First-principles data

Q: What does PBEsol give for CsMg₃CdAs₃ (#25) (remark: doubtful)?
A: The static k value is 15.7.

Q: What does r2SCAN and r2SCAN+rVV10 give for tetragonal TlInTe₂?
A: The static k value is 30.1.